Crystal, Space group, Case, Theory, Remark, Formation enthalpy [eV/atom]
Fr6PbF8, R-3, -, r2SCAN meta-GGA, -, -2.69
Cd2 Cs1 K1 Po2 S1, "Cm, no. 8", -, TM, doubtful: it includes the strain energy of another functional's geometry, -0.71
Bi1 I1 O6 Pb1, "P312, no. 149", -, r2SCAN meta-GGA, -, -0.77
Li-Zn compound Li₅Zn₄, "P3̄m1, no. 164", -, AM05, doubtful: it includes the strain energy of another functional's geometry, -0.14
Sr-Ir-Pt-Al compound Sr₂IrPtAl₄, "Amm2, no. 38", -, r2SCAN meta-GGA, -, -0.81
titanium telluride (Ti₅Te₄), "I4/m, no. 87", no spin, r2SCAN meta-GGA, -, -0.77
lanthanum aluminum antimonide (La₅Al₂Sb), "I4/mcm, no. 140", -, r2SCAN meta-GGA, -, -0.62
SrAu2Zn6, P4/mmm, -, r2SCAN meta-GGA, -, -0.29